Formula & Space group & Functional & Result \\
\hline
SrHgO$_{2}$ & R$\bar{3}$m & r2SCAN+U & density 6.58 g/cm³; energy above competing phases -161 meV/atom \\
Mg$_{3}$Ag$_{2}$ & P4$_{1}$32 & r²SCAN & density 4.95 g/cm³; energy above competing phases 50 meV/atom; cohesive energy 2.30 eV/atom; states at Fermi level 0.27 per eV per atom \\